First-principles data

Task: estimate the PBEsol+DMFT result for NiIrBaAs₂ (No. 119).
Answer: largest lasting moment of a d shell in the paramagnet 0.149 μB and largest instantaneous moment of a d shell 1.006 μB

Q: What does r2SCAN+rVV10 give for C₁₅H₁₅NO₄S (No. 2)?
A: The energy above hull is 204 meV/atom, the cohesive energy is 4.96 eV/atom and the density is 1.49 g/cm³.

Task: estimate the PET-OMAD-S (machine-learned potential) result for Cd₂AgPt₃ (No. 123).
Answer: formation energy -0.19 eV/atom

Q: What does r2SCAN+rVV10 give for HgI₂ (mercuric iodide) (No. 164)?
A: The calculated band gap is 1.44 eV.
In the lab, HgI2 (red tetragonal, P42/nmc) shows a band gap of 2.1 eV (300 K).

Task: estimate the G₀W₀@HSE06 result for BePo (beryllium polonide) (No. 216) (start: HSE06).
Answer: least direct gap by G0W0 from HSE06 3.37 eV and excess of the least direct gap over the band gap by G0W0 from HSE06 0.80 eV

Q: What does r2SCAN + spin-orbit coupling give for hole transport in Rh₂TeO₆ (No. 136) (remark: The undoped crystal's own electrons and holes change the coefficient by 10 μV/K or more up to 10²⁰ per cm³ at 300 K, up to 10²¹ at 600 K and up to 10²¹ at 900 K, and the second set's often at heavier doping and lower temperature too. Those values, of which some even have their sign reversed, hang on the gap, and on giving electrons and holes the same relaxation time. r2SCAN usually makes a gap too narrow. HSE06 gives these bands a gap of 1.50 eV)?
A: The Seebeck coefficient at 900 K (doping 1e+18 per cm³) is -142 μV/K, the Seebeck coefficient at 900 K (doping 1e+19 per cm³) is -142 μV/K, the Seebeck coefficient at 900 K (doping 1e+20 per cm³) is -138 μV/K and the Seebeck coefficient at 900 K (doping 1e+21 per cm³) is -48 μV/K.

Q: What does r2SCAN give for Ni₆NbSb (No. 25)?
A: The resistivity times mean free path along worst axis is 15.1 ×10⁻¹⁶ Ω m².

Task: estimate the r2SCAN with HSE06 band edges result for silicon incorporated on the nitrogen sublattice (Si(N)) in Zr₂ON₂ (No. 1) (Wyckoff 1a (0.49, 0.8, 0.52), at the chemical potential limit that most favors the defect) (remark: further charges may be stable).
Answer: formation energy with Fermi level at valence band top (charge +3) -0.14 eV, formation energy with Fermi level at valence band top (charge +2) 2.10 eV, formation energy with Fermi level at valence band top (charge +1) 3.59 eV and formation energy with Fermi level at valence band top (charge 0) 6.13 eV

Task: estimate the r2SCAN result for CaLaIrCu (Amm2).
Answer: field gradient Vzz (Ca) -1.72 ×10²¹ V/m², field gradient's asymmetry (Ca) 0.29, quadrupole coupling size (Ca) 1.70 MHz, highest NQR line (Ca) 0.361 MHz and field gradient's asymmetry (La) 0.93

Q: What does HSE06 + spin-orbit coupling give for Hg2ZnS3 (Cmc21)?
A: The undoped carriers of each sign (900 K) is 1.2e+16 per cm³.

Task: estimate the HSEsol result for manganese aluminate spinel.
Answer: formation energy -2.93 eV/atom
Measurements on MnAl2O4 (Fd-3m) find a formation enthalpy of -2100 kJ/mol (298 K).

Task: estimate the PET-OMat-S (machine-learned potential) result for Zn₂AgLu (No. 225).
Answer: bulk modulus 78 GPa

Q: What does r2SCAN+rVV10 shifted to the HSE06 gap give for NbAu₃Te₂Se₂ (No. 35)?
A: The refractive index at 589 nm (along a) is 4.09, the refractive index at 589 nm (along b) is 4.11 and the refractive index at 589 nm (along c) is 4.10.

Task: estimate the r2SCAN+U result for Mn₂OF₂ (No. 15).
Answer: energy above hull 45 meV/atom and density 4.36 g/cm³

Q: What does r2SCAN give for Al₄Cu₉Sr (No. 140)?
A: The field gradient Vzz (Sr) is -0.31 ×10²¹ V/m², the field gradient's asymmetry (Sr) is 0.00, the quadrupole coupling size (Sr) is 2.29 MHz, the highest NQR line (Sr) is 0.382 MHz, the field gradient Vzz (Al) is -1.43 ×10²¹ V/m² and the field gradient's asymmetry (Al) is 0.03.

Task: estimate the r2SCAN result for ScMnLa₂Se₅ (No. 36).
Answer: magnetic moment 0.00 μB/atom